Simulation summary

| Compound | Symmetry | System | measured | Method | Remark | Result |
|---|---|---|---|---|---|---|
| Sr2PdGa2 | C2/m | - | - | r2SCAN | - | states at the Fermi level per eV per atom of its element (Sr 4d) 0.47; states at the Fermi level per eV per atom of its element (Pd 4d) 0.21; states at the Fermi level per eV per atom of its element (Ga 4s) 0.034; states at the Fermi level per eV per atom of its element (Ga 4p) 0.80 |
| Cs17Pr18AgS36 | P3m1 | - | - | HSEsol | 4f moments left out | magnetic moment 0.0 μB/atom |
| ordered Hg0.5Zn0.5S0.25Te0.5Se0.25 | Pm, no. 6 | - | - | PBEsol | - | volume 27 Å³/atom |
| ordered W0.5Mo1.5Ta | Cmm2, no. 35 | - | - | HSE06 | - | volume 16 Å³/atom |
| SnAgAu2 | Pmmn, no. 59 | - | - | r2SCAN | - | formation energy 0.0 eV/atom |
| RuC4O4 | Ibam | Li on Ru's site | - | r2SCAN+rVV10, against HSE06's band edges | - | defect's acceptor level, above the valence-band top 1.69 eV; defect's deepest level, from the nearer band edge 1.42 eV |
| Bi4Au3CuBa2 | P-4m2, no. 115 | - | - | r2SCAN+rVV10 | - | states at the Fermi level 0.34 per eV per atom |
| Sr3ZnPdO6 | R-3c | self-trapped hole | - | r2SCAN | - | trapping energy 0.23 eV; level above valence band 0.71 eV; distortion energy 0.48 eV |
| GaSbPo2 | R-3m, no. 166 | - | - | r2SCAN+D4 | - | density 8.13 g/cm³; energy above competing phases 131 meV/atom; states at Fermi level 0.04 per eV per atom |
| Ga3Ir2Sr2 | C2/m, no. 12 | - | - | r2SCAN | - | permittivity at 633 nm (ε1) -3.9; permittivity at 633 nm (ε2) 13 |
| ordered Sr0.25Ca0.75Au | P4/mmm, no. 123 | Ca_{i}^{×}, relative to the pure elements, supercell of 32 atoms | - | PET-MAD-S 1.6 (machine-learned potential) | - | formation energy 2.5 eV |
| tetragonal IrV | - | - | - | HSE06 | - | theoretical band gap 0.0 eV |
| GaIr2Ba3 | P21/c, no. 14 | - | - | r2SCAN | - | electrons per atom (filled shells, Ba 5p) 6.0; band centre from the Fermi level (filled shells, Ba 5p) -13.91 eV; electrons per atom (filled shells, Ir 5d) 8.4; band centre from the Fermi level (filled shells, Ir 5d) -2.21 eV; electrons per atom (filled shells, Ga 4s) 1.5; band centre from the Fermi level (filled shells, Ga 4s) -6.29 eV |
| cubic Tl2O3 | - | r2SCAN-optimized structure | band gap = 1.4 eV (degenerate n-type) | HSE06 with spin-orbit coupling | - | theoretical least direct gap 0.22 eV |
| PdY2CaO6 | P21/c, no. 14 | - | - | HSE06 | - | theoretical least direct gap 3.66 eV; theoretical band gap with spin-orbit coupling 3.52 eV |
| ZnBa(110) slab | Pm-3m, no. 221 | d_slab = 5.6 Å | - | PBEsol | - | work function 2.5 eV |
| Y3PdN | Cmcm | - | - | r2SCAN | - | plasma frequency 2.55 eV; rms Fermi velocity 3.05 ×10⁵ m/s; resistivity times mean free path 25.2 ×10⁻¹⁶ Ω m²; lowest plasma frequency 1.38 eV; highest plasma frequency 3.37 eV; resistivity times mean free path along best axis 16.2 ×10⁻¹⁶ Ω m² |
| NbKF6(110) slab | P42/mcm, no. 132 | F termination above 2 F, from the bulk band edges | - | HSE06 | - | surface ionization energy 11.0 eV |
| In6N2P3Sb | Pm, no. 6 | V_{N}^{×} (site 1 of 2), relative to the pure elements, supercell of 24 atoms | - | optB88-vdW | doubtful: it includes the strain energy of another functional's geometry | formation energy -0.1 eV |
| Ru6TiP4 | P-6m2, no. 187 | - | - | r2SCAN | - | density 8.740 g/cm³; mean distance to the nearest neighbour 2.357 Å; lattice constant a 6.839 Å; lattice constant c 3.650 Å; mean distance from the Ti site to its 12 nearest neighbours 2.902 Å |
| ordered Hf0.5Zr0.5O2 | Pc, no. 7 | V_{Zr}–W_{Hf} center, ordered alloy | - | HSE06 | some electrons of W_Hf–v_Zr(-8) may be the host's own; W_Hf–v_Zr(-8) may not be converged; the host may rearrange around W_Hf–v_Zr(-8); a level of W_Hf–v_Zr may be missing; shallow levels aren't counted | lowest stable charge -8 e |
| La3Ni2As2N3 | I4/mmm | (101) surface, ending in N over La and N and, on the other side, ending in As over Ni | - | r2SCAN | - | mean surface energy 1.24 J/m²; mean tensile surface stress averaged over directions 0.0 N/m |
| Sr2Ca2IrO6 | C2 | - | - | r2SCAN | - | magnetisation 0.077 T |
| Cu2NiSc3 | Cmmm, no. 65 | biaxially strained by +3% in the (001) plane | - | PET-OMat-S (machine-learned potential) | - | lowest optical phonon at the zone centre (negative if imaginary) 35.10 cm⁻¹ |
| pseudowollastonite (CaSiO3) | C2/c, no. 15 | H_{i} | - | HSE06 | - | transition level above valence band (+1/-1) 4.35 eV; transition level below conduction band (+1/-1) 2.19 eV |
| GaLa2CaN | P4/mmm, no. 123 | - | - | r2SCAN+rVV10 | - | elastic constant (C11) 143 GPa; elastic constant (C12) 36.6 GPa; elastic constant (C13) 34.2 GPa; elastic constant (C33) 121 GPa; elastic constant (C44) 44.8 GPa; elastic constant (C66) 41.5 GPa |
| TaCu3TeSe2S | Cm, no. 8 | - | - | r2SCAN + spin-orbit coupling | - | undoped conductivity over relaxation time (best conducting, 900 K) 0.00069 ×10¹⁸ per Ω m s; undoped conductivity over relaxation time (second, 900 K) 0.00062 ×10¹⁸ per Ω m s; undoped conductivity over relaxation time (third, 900 K) 0.00058 ×10¹⁸ per Ω m s |
| MnZn2F6 | R3, no. 146 | - | - | r2SCAN+U and HSE06 | - | largest longitudinal e 0.22 C/m²; largest longitudinal d 3.0 pC/N; largest shear d 7.8 pC/N; size of hydrostatic d 2.6 pC/N; largest longitudinal g 54.0 mV m/N; largest thickness coupling k2 1.0 % |
| TlBr2 | Pnna, no. 52 | p-type conduction | - | r2SCAN + spin-orbit coupling | - | highest power factor over relaxation time (300 K) 6.8 ×10¹⁰ W/(m K² s); highest power factor over relaxation time (600 K) 7.4 ×10¹⁰ W/(m K² s); highest power factor over relaxation time (900 K) 6.9 ×10¹⁰ W/(m K² s) |
| Li2S2O6·2H2O | Pnma, no. 62 | - | - | r2SCAN+rVV10 | - | bulk modulus 33 GPa |
| BiPt2Zr2 | P4/mbm, no. 127 | - | - | r2SCAN | - | width of hyperbolic range 0.00 eV; mean interband ε2 from 800 to 2500 nm 51 |
| CuMgMn4O8 | P1 | - | - | r2SCAN+U | - | hole mass (at 20° from [101]) 1.7 m_e; hole mass (at 26° from [1−10]) 4.2 m_e; hole mass (at 15° from [11−1]) 14 m_e |